At the rVV10 level, HfCl4 (space group P2/c) shows a conventional cell volume of 266.9 Å³ and a number of atoms in the cell of 10. At the PBEsol+D3(BJ) level, CsPbI3 (space group Pm-3m) shows a conventional cell volume (5 atoms) of 231.5 Å³. At the r2SCAN level, NaHf5Al4C8 (space group R-3m) shows a conventional cell volume (hexagonal axes, Z = 3) of 668.5 Å³ and a volume per atom of 12.38 Å³. According to PBEsol, CaTiPt2In (space group I-4m2) has a conventional cell volume of 203.3 Å³, a number of formula units Z of 2 and a volume per atom of 20.33 Å³. According to r2SCAN, FePt2Al4 (space group R-3m) has a conventional cell volume (hexagonal axes, Z = 3) of 313.9 Å³. At the r2SCAN level, Rh3Ni2 (space group R-3m) shows a conventional cell volume (hexagonal axes, 15 atoms) of 190.9 Å³. According to rVV10, ordered Hf0.5Zr0.5STe (space group C2/m) has a conventional cell volume of 334.7 Å³ and a number of atoms in the cell of 12. According to SevenNet-0 (machine-learned potential), Ba2AuO2F (space group R-3m) has a conventional cell volume (hexagonal axes) of 427.9 Å³, a number of formula units Z of 3 and a volume per atom of 23.77 Å³. At the PBEsol level, Ba3ZrTi2O9 (space group Pmm2) shows a conventional cell volume (Z = 1) of 201.2 Å³ and a volume per atom of 13.41 Å³. According to HSE06, Ru5PtAg4Cu4 (space group P-1) has a conventional cell volume (14 atoms) of 202.0 Å³. At the PBEsol level, BaNiSn2 (space group Cmcm) shows a conventional cell volume of 404.7 Å³ and a number of atoms in the cell of 16. According to PBEsol, Ba2AuN (space group R-3m) has a conventional cell volume (hexagonal axes, 12 atoms) of 322.2 Å³. According to r2SCAN, La2NiCu3Sn4 (space group P-4m2) has a conventional cell volume (10 atoms) of 212.2 Å³. At the r2SCAN level, Cs7Pd12S16 (space group Pmm2) shows a conventional cell volume of 968.8 Å³, a number of atoms in the cell of 35 and a volume per atom of 27.68 Å³. At the EAM (force field) level, L11 NiCu (space group R-3m) shows a conventional cell volume (hexagonal axes, 6 atoms) of 67.96 Å³ and a volume per atom of 11.33 Å³. According to OFR2, Tl6SI4 (space group P4/mnc) has a conventional cell volume of 797.9 Å³ and a number of formula units Z of 2. According to rigid-ion Morse (force field), ordered Sn0.25Si0.75O2 (space group P3) has a conventional cell volume (12 atoms) of 221.9 Å³. According to r2SCAN, NaLiWO4 (space group R3) has a conventional cell volume (hexagonal axes, Z = 18) of 1974 Å³. At the r2SCAN level, LiCa2YSe4 (space group P2/m) shows a conventional cell volume (Z = 1) of 197.4 Å³. According to r2SCAN+D3(BJ), SnTe2 (space group R-3m) has a conventional cell volume (hexagonal axes, 27 atoms) of 855.0 Å³. At the PBEsol level, Ni2SSe (space group P-6m2) shows a conventional cell volume of 55.05 Å³ and a number of formula units Z of 1. According to r2SCAN+rVV10, TeCl2 (space group C2) has a conventional cell volume of 172.4 Å³ and a number of formula units Z of 2. At the r2SCAN level, Tb2Ir2Si (space group C2/c) shows a conventional cell volume (20 atoms) of 394.6 Å³. According to r2SCAN, SnPb5Te6 (space group P-31m) has a conventional cell volume of 420.5 Å³ and a number of atoms in the cell of 12. At the r2SCAN level, SrHg2 (space group Imma) shows a conventional cell volume (12 atoms) of 340.3 Å³ and a volume per atom of 28.36 Å³. At the r2SCAN level, LiAlSnSe4 (space group I-4) shows a conventional cell volume of 374.1 Å³, a number of formula units Z of 2 and a volume per atom of 26.72 Å³. According to MACE-MPA-0 (machine-learned potential), MgSc2ZrN4 (space group I-42m) has a conventional cell volume of 236.0 Å³ and a number of formula units Z of 2. At the r2SCAN level, AlSiTe3 (space group P-31m) shows a conventional cell volume (Z = 2) of 306.4 Å³. At the r2SCAN level, YbRhCu (space group Imma) shows a conventional cell volume of 199.0 Å³ and a number of formula units Z of 4. At the PBE level, TaVC (space group P3m1) shows a conventional cell volume of 188.1 Å³ and a number of formula units Z of 5. According to PET-OMAD-S (machine-learned potential), Cs2SnCl6 (space group I4/mmm) has a conventional cell volume (Z = 2) of 553.8 Å³. At the HSE06 level, ZrCo2As2 (space group I4/mmm) shows a conventional cell volume (Z = 2) of 143.8 Å³.